Computed values

Nb2CuAl3 [P63/mmc] by r²SCAN -> convex hull distance ΔE$_{hull}$ 0.0 meV atom⁻¹, cohesive energy E$_{c}$ 5.07 eV atom⁻¹, electronic DOS g(E$_{F}$) 0.22 per eV per atom, band value of the electronic specific heat coefficient 3.18 mJ/(mol K²), density 6.06 g/cm^3
Rh$_{2}$MgP [No. 62] by r²SCAN, quasi-harmonic to first order, at constant pressure, with the electrons' part, if any -> r2SCAN isobaric heat capacity at room temperature 92.8 J/(mol K)
SnPdBa [No. 14] by r²SCAN -> convex hull distance ΔE$_{hull}$ 0.0 meV atom⁻¹, cohesive energy E$_{c}$ 3.96 eV atom⁻¹, electronic DOS g(E$_{F}$) 0.22 per eV per atom, band value of the electronic specific heat coefficient 1.59 mJ/(mol K²), density 6.86 g/cm^3, formation energy with SOC -0.829 eV atom⁻¹
LaRhBi [Pnma] by r²SCAN -> convex hull distance ΔE$_{hull}$ 36 meV atom⁻¹, cohesive energy E$_{c}$ 4.75 eV atom⁻¹, electronic DOS g(E$_{F}$) 0.89 per eV per atom, band value of the electronic specific heat coefficient 6.27 mJ/(mol K²), density 10.09 g/cm^3, formation energy with SOC -0.831 eV atom⁻¹